formula & functional & remark & p-type Schottky barrier [eV] \\
\hline
MnZr on an a-Al$_{2}$O$_{3}$ substrate & r2SCAN with HSE06 band edges & a learned potential made the glass; doubtful & 4.763 \\